DFT results

Calculations on K6TeCl4 (Cmcm) with r2SCAN+rVV10 yield an E above hull of 37 meV atom⁻¹, a cohesive energy per atom of 3.16 eV/atom, a volumetric mass density of 2.26 g/cc and a formation energy per atom including spin-orbit coupling of -1.955 eV/atom.

With r2SCAN+rVV10, we obtain for Rb2PaBr4Cl2 (C2/m) an E above hull of 0.0 meV atom⁻¹, a cohesive energy per atom of 3.95 eV/atom, a volumetric mass density of 4.33 g/cc and a formation energy per atom including spin-orbit coupling of -2.050 eV/atom.

Calculations on langbeinite (K2Mg2(SO4)3) with r2SCAN meta-GGA yield an E above hull of 0.0 meV atom⁻¹, a cohesive energy per atom of 4.65 eV/atom and a volumetric mass density of 2.82 g/cc. Measurements on it find a density of 2.83 g/cm³ (langbeinite).

Calculations on C6H15ClN2S (P-1) with r2SCAN+rVV10 yield an E above hull of 117 meV atom⁻¹, a cohesive energy per atom of 4.04 eV/atom and a volumetric mass density of 1.33 g/cc.